DFT results

Within r2SCAN+rVV10, C₉H₁₂N₂O₂S [No. 4] is found to have an elastic constant (C44) of 8.8 GPa, an elastic constant (C55) of 6.2 GPa, an elastic constant (C66) of 6.6 GPa, an elastic constant (C15) of 2.5 GPa, an elastic constant (C25) of -1.1 GPa and an elastic constant (C35) of 4.1 GPa. La₅P₄S [No. 139] was studied in r2SCAN+rVV10, where its elastic constant (C11) equals 140 GPa, its elastic constant (C12) equals 70.5 GPa, its elastic constant (C13) equals 29.0 GPa, its elastic constant (C33) equals 184 GPa, its elastic constant (C44) equals 34.4 GPa and its elastic constant (C66) equals 78.0 GPa. Ca₂PN₃ [No. 64] was studied in r2SCAN, where its elastic constant (C11) equals 305 GPa, its elastic constant (C12) equals 36.1 GPa, its elastic constant (C13) equals 70.0 GPa, its elastic constant (C22) equals 244 GPa, its elastic constant (C23) equals 66.9 GPa and its elastic constant (C33) equals 283 GPa. K2Si4O9 [P-1] was studied in r2SCAN, where its elastic constant (C44) equals 17.0 GPa, its elastic constant (C55) equals 17.8 GPa, its elastic constant (C66) equals 16.7 GPa, its elastic constant (C14) equals 1.6 GPa, its elastic constant (C15) equals 1.9 GPa and its elastic constant (C16) equals -1.0 GPa. ScNi₂IrB [No. 123] was studied in r2SCAN, where its elastic constant (C11) equals 327 GPa, its elastic constant (C12) equals 120 GPa, its elastic constant (C13) equals 104 GPa, its elastic constant (C33) equals 470 GPa, its elastic constant (C44) equals 35.7 GPa and its elastic constant (C66) equals 39.6 GPa. Within r2SCAN, FeB [No. 63] is found to have an elastic constant (C44) of 184 GPa, an elastic constant (C55) of 209 GPa and an elastic constant (C66) of 197 GPa. Within r2SCAN, Y₃NbO₇ [No. 20] is found to have an elastic constant (C11) of 182 GPa, an elastic constant (C12) of 75.9 GPa, an elastic constant (C13) of 107 GPa, an elastic constant (C22) of 292 GPa, an elastic constant (C23) of 110 GPa and an elastic constant (C33) of 307 GPa. MgMnTi(PO4)3 [Cc] was studied in PBEsol+U, where its elastic constant (C11) equals 186 GPa, its elastic constant (C12) equals 84.7 GPa, its elastic constant (C13) equals 86.0 GPa, its elastic constant (C22) equals 229 GPa, its elastic constant (C23) equals 99.5 GPa and its elastic constant (C33) equals 202 GPa.